We ran WC on Ni$_{2}$Pd in P$\bar{3}$m1 and found that its total spin moment per formula unit is 1.70 μB.

We ran r2SCAN on Au$_{2}$CaEuGe$_{2}$ in Imm2 and found that its total spin moment per formula unit is 7.15 μB.

When LiPbTiH6 in I-4m2 is calculated with AM05, the total spin moment per formula unit is 0.42 μB.

We ran r2SCAN on PtSbY in P6$_{3}$mc and found that its total spin moment per formula unit is 0.00 μB.

We ran r²SCAN+rVV10 on Ga$_{9}$K$_{7}$S$_{16}$ in P1 and found that its total spin moment per formula unit is 0.00 μB.

We ran LDA on Co$_{5}$Mn in Amm2 (remark: doubtful; another spin order may be lower) and found that its total spin moment per formula unit is 3.94 μB.

We ran r2SCAN on Ba$_{2}$FeO$_{6}$Ta in P4/mmm (remark: not the ground state) and found that its total spin moment per formula unit is 4.75 μB.

When Ir2HfGa in Fm-3m is calculated with PBEsol (remark: the magnetic order is undecided), the total spin moment per formula unit is 0.3 μB.